DFT results

DFT-r2SCAN run on LaMg2Ni9 in R-3m, (0001) surface finished: E_surf = 1.89 J m-2
r2SCAN+rVV10 run on MnPS3 in P-31m, at 600 K finished: median free path of the heat carriers = 22 nm, v_median of heat-carrying phonons = 3.2 km/s, thermal-conductivity-weighted median phonon lifetime = 6.3 ps
r2SCAN+U run on triclinic LiY7Ni7TiF40 in P1, no. 1 finished: calculated density = 3.94 g/cc, energy above the convex hull of competing phases = 88 meV atom⁻¹
DFT-r2SCAN run on LiCd2ScTe4 in I-42m (remark: without LO-TO splitting) finished: highest phonon wavenumber at q = 0 (without LO–TO splitting) = 295 cm-1
HSE06+SOC run on monoclinic Ba2GeTe2Se2 in P21/m, no. 11 finished: Seebeck coefficient at zero doping and T = 900 K = -71 μV/K
r2SCAN+rVV10 run on cubic BaHfS3 finished: volume per atom = 24.6 Å^3/atom
DFT-r2SCAN run on θ-Al2O3 finished: average linear thermal expansion coefficient at 200 K = 2.9 ppm/K, average linear thermal expansion coefficient at 300 K = 4.5 ppm/K, average linear thermal expansion coefficient at 400 K = 5.5 ppm/K, average linear thermal expansion coefficient at 500 K = 6.1 ppm/K, average linear thermal expansion coefficient at 700 K = 6.7 ppm/K, average linear thermal expansion coefficient at 1000 K = 7.1 ppm/K; vs experiment: Al2O3 (corundum (α), R-3c): linear thermal expansion coefficient 8 10⁻⁶/K (293 to 1273 K)
DFT-r2SCAN run on monoclinic ScZrCu3 in C2/m, no. 12 finished: N(E_F) = 0.46 per eV per atom
r2SCAN+rVV10 run on MgAl2O4 (110) [Fd-3m] on BiScO3 (010) [Cc] finished: interfacial work of separation = 2.09 J m-2, shortest film–substrate distance = 1.85 Å
DFT-r2SCAN run on RuIrP in F-43m, 193Ir Mössbauer spectrum finished: Ir isomer shift relative to Ir metal = -0.61 mm/s, Ir quadrupole splitting = 0.00 mm/s
DFT-r2SCAN run on cubic Mg6MnS8 in Fm-3m, no. 225 finished: formation energy from the elements = -1.48 eV atom⁻¹
DFT-PBEsol run on tetragonal ordered MgS0.5Se0.5 in I-42d, no. 122 finished: frequency of the lowest Γ-point optical mode (negative values denote imaginary frequencies) = 85.98 cm-1, direction-averaged lattice contribution to the thermal conductivity at 300 K = 10.67 W m-1 K-1, phonon thermal conductivity κ_ph in the plane normal to c at 300 K = 10.73 W m-1 K-1, lattice contribution to the c-axis thermal conductivity at 300 K = 10.53 W m-1 K-1, direction-averaged lattice contribution to the thermal conductivity at 300 K with every element isotopically pure = 11.10 W m-1 K-1
DFT-r2SCAN run on hexagonal MnPdGe in P-62m, no. 189, (0001) facet, top layer Pd3Ge2, then Mn3Ge and, on the other side, top layer Mn3Ge, then Pd3Ge2 finished: average surface energy of the two slab faces = 1.37 J m-2, tensile surface stress averaged over both faces and all in-plane directions = 0.3 N/m
G₀W₀@r2SCAN run on cubic K3BiO3 in P213, no. 198, gap: G0W0 finished: calculated lowest direct QP bandgap (G0W0, before subtracting the exciton binding energy) = 5.63 eV
DFT-r2SCAN run on orthorhombic La2Ta3O8S2 in Pnnm, no. 58, T = 300 K finished: median free path of the heat carriers = 52 nm, v_median of heat-carrying phonons = 2.6 km/s, thermal-conductivity-weighted median phonon lifetime = 17 ps
DFT-r2SCAN run on orthorhombic LuNiSi2 in Cmcm, no. 63 finished: calculated E_g = 0.00 eV